Computed values

Q: What does r2SCAN meta-GGA give for CaBi$_{2}$TaO$_{8}$ [No. 65]?
A: The daylight transmittance of a 10 nm film is 81 %, the width of the hyperbolic region is 0.75 eV and the average interband contribution to Im(ε) in the 800–2500 nm range is 0.98.

Q: What does r2SCAN+rVV10 give for Cs$_{3}$Tl$_{2}$Br$_{5}$Cl$_{2}$ [No. 139]?
A: The daylight transmittance of a 10 nm film is 86 %, the width of the hyperbolic region is 0.49 eV and the average interband contribution to Im(ε) in the 800–2500 nm range is 1.2.

Task: estimate the r2SCAN meta-GGA result for Ba$_{2}$AgO$_{2}$Cl$_{2}$ [No. 139].
Answer: daylight transmittance of a 10 nm film 83 %, width of the hyperbolic region 1.07 eV and average interband contribution to Im(ε) in the 800–2500 nm range 0.06